CuO3Pr in R-3c, +2.25% shear strain between [11-20] and [0001] | PBEsol+DMFT | electronic heat capacity coefficient γ 4.080 mJ/(mol K²)
Co2Ir2Ru, (0001) surface slab, about 10 Å thick (on the ordered crystal's own axes), with Ag for the outermost Ir | PBEsol+DMFT | electronic heat capacity coefficient γ 36.870 mJ/(mol K²)
Fe3Si4 in C2/m | PBEsol+DMFT | electronic heat capacity coefficient γ 23.681 mJ/(mol K²)
Mg3MoN3 in Cmcm, -0.8% biaxial strain in the (001) plane | PBEsol+DMFT | electronic heat capacity coefficient γ 2.408 mJ/(mol K²)
W3Co in Pm-3n, on the lattice of V3Co | PBEsol+DMFT | electronic heat capacity coefficient γ 11.812 mJ/(mol K²)
CoPTa4 in P4/mcc, (101) slab, 5.7 Å film | PBEsol+DMFT | electronic heat capacity coefficient γ 12.906 mJ/(mol K²)
CInNbTa in P-3m1 | PBEsol+DMFT | electronic heat capacity coefficient γ 3.880 mJ/(mol K²)
Mn4GaPb3 in R3, on the lattice of Mn4GaGe3 | PBEsol+DMFT | electronic heat capacity coefficient γ 110.16 mJ/(mol K²)